Computed values

zircon-type hafnium orthosilicate, B(Si)-Ti(Hf) pair | r²SCAN (remark: the host may rearrange around B_Si–Ti_Hf(+1)) | pair binding energy (B(Si)^{•} + Ti(Hf)^{×} → (B(Si)-Ti(Hf))^{•}, isolated defects minus complex) 0.17 eV